| Compound | Case | Theory | Spectral width of the emission at T = 300 K (e⁻ capture, initial q = 0) [eV] |
|---|---|---|---|
| wolframite-type ScTaO4 | magnesium atom occupying a scandium lattice site (Mg_Sc) | DD-RSH-CAM | 0.81 |